Calculated properties

Q: What does r2SCAN give for YPd5Sn (P4/mmm, tetragonal)?
A: The mass density is 9.760 g cm⁻³, the average nearest-neighbor distance is 2.724 angstrom, the lattice constant a is 4.099 angstrom, the unit-cell edge length c is 7.490 angstrom and the average Sn-site bond length (8 nearest neighbors) is 2.654 angstrom.